First-principles data

Q: What does r2SCAN give for Cu3Al (Pnma)?
A: The energy above hull (E_hull) is 43 meV/atom, the E_coh is 3.97 eV/atom, the N(EF) is 0.30 per eV per atom, the band-structure Sommerfeld coefficient γ_band is 2.88 mJ/(mol K²) and the volumetric mass density is 7.43 g cm⁻³.